Simulation summary

Q: What does PBE activation and segregation energies in a Korhonen-type stress, solute and void model give for Cu with 0.075% Zr, 200 nm grains and Σ5(310) boundaries?
A: The log₁₀(t$_f$/h) is 6.40.